First-principles data

Within r2SCAN, a neutral missing scandium atom (VSc) in Co4ScMgB4 (No. 123) (40-site supercell) is found to have an avg. 1NN radial relaxation around the defect (+ outward, − inward) of -0.018 Å and a maximum host-atom displacement of 0.064 Å.

A neutral missing platinum atom (VPt) in Cu3AgPt (No. 107) (45-site supercell) was studied in r2SCAN, where its avg. 1NN radial relaxation around the defect (+ outward, − inward) equals -0.059 Å and its maximum host-atom displacement equals 0.134 Å.

Within r2SCAN, a neutral missing nickel atom (VNi) in NiFe3 (No. 166) (32-site supercell) is found to have an avg. 1NN radial relaxation around the defect (+ outward, − inward) of -0.067 Å and a maximum host-atom displacement of 0.077 Å.

A neutral Ni-on-Cu antisite in Mg2NiCu3 (R-3m) (24-atom cell) was studied in r2SCAN, where its avg. 1NN radial relaxation around the defect (+ outward, − inward) equals -0.011 Å and its maximum host-atom displacement equals 0.026 Å.

Within r2SCAN, a neutral missing gold atom (VAu) (site 2 of 2) in AuScO3 (No. 65) (30-site supercell) is found to have an avg. 1NN radial relaxation around the defect (+ outward, − inward) of -0.234 Å and a maximum host-atom displacement of 0.706 Å.

A neutral copper-on-aluminum antisite defect (CuAl) in Al4CuNi2Pt (No. 47) (32-site supercell) was studied in r2SCAN, where its avg. 1NN radial relaxation around the defect (+ outward, − inward) equals -0.001 Å and its maximum host-atom displacement equals 0.085 Å.

A neutral missing indium atom (VIn) in InAgFr2Cl6 (No. 225) (40-site supercell) was studied in r2SCAN, where its avg. 1NN radial relaxation around the defect (+ outward, − inward) equals 0.362 Å and its maximum host-atom displacement equals 0.362 Å.

A neutral missing barium atom (VBa) (site 2 of 2) in Fe2YBa3O9 (No. 164) (30-site supercell) was studied in r2SCAN, where its avg. 1NN radial relaxation around the defect (+ outward, − inward) equals 0.033 Å and its maximum host-atom displacement equals 0.124 Å.